At the r²SCAN level, ZrFeBi (space group F-43m) (remark: the magnetic order is undecided) shows a magnetization M of 0.34 μB/atom.
According to r²SCAN, ZrPtSn (space group F-43m) has a magnetization M of 0.00 μB/atom.
At the r²SCAN+rVV10 level, NiC₂N₂SeS (space group Cm) (uniaxial [010] strain of -1.5%) shows a magnetization M of 0.29 μB/atom.
At the r²SCAN level, BaLa₃Mn₄O₁₂ (space group I4/mmm) shows a magnetization M of 0.75 μB/atom.
According to r²SCAN, ScZr2Sn (space group Cmcm) has a magnetization M of 0.00 μB/atom.
According to r²SCAN, Sc₁₁Fe₄In₉ (space group Cmmm) has a magnetization M of 0.00 μB/atom.
According to r²SCAN, HfTiMnC (space group I4mm) has a magnetization M of 0.41 μB/atom.
At the r²SCAN level, Co3Cu7 (space group Cm) shows a magnetization M of 0.53 μB/atom.
At the PBEsol+SOC level, In₂MnHgF₆ (space group Fm3̄m) shows a magnetization M of 0.30 μB/atom.
According to r²SCAN, Ti₅CoSb₃ (space group P6₃/mcm) has a magnetization M of 0.00 μB/atom.
At the r²SCAN+D3(BJ) level, TaTi₂Se₆ (space group C2/m) (lattice fixed to that of TaSn₂Se₆) shows a magnetization M of 0.09 μB/atom.
According to RPBE, LiEuPSe₄ (space group Ama2) (remark: it relaxed far from the starting structure; in its own antiferromagnetic order) has a magnetization M of 0.00 μB/atom.